Computed values

r2SCAN+D3(BJ) predicts that PtF2Br2 (Cmmm) has a B0 of 29 GPa.

DFT (PBEsol) predicts that KYSSe (R3m) has a softest optical mode frequency at q = 0 (negative if unstable) of 103.8 1/cm, a κl,avg (300 K) of 4.048 W/mK, a phonon thermal conductivity perpendicular to the c-axis at 300 K of 5.042 W/mK, a lattice thermal conductivity κL along c at 300 K of 2.059 W/mK and an average lattice thermal conductivity of the isotopically pure crystal at 300 K of 4.115 W/mK.

r2SCAN meta-GGA gives CeAcPa2O8 (I-4m2) a VBM offset between the two spin channels of 3.03 eV and a fully spin-polarised energy range at the bottom of the conduction band of 0.01 eV.

r2SCAN meta-GGA predicts that LiAg5Cl6 (C2/m) has a Vzz at the Li nucleus of -0.021 ×10²¹ V/m², an electric field gradient asymmetry η at the lithium nucleus of 0.28, an absolute value of eQV_zz/h at the lithium nucleus of 0.020 MHz and a highest zero-field quadrupole resonance frequency of the Li nuclei of 0.010 MHz.